formula & symmetry & functional & unit cell volume (Z = 4) [Å³] \\
\hline
rubidium potassium iridium fluoride (Rb$_2$KIrF$_6$) & Fm$\bar{3}$m & LDA & 661.2 \\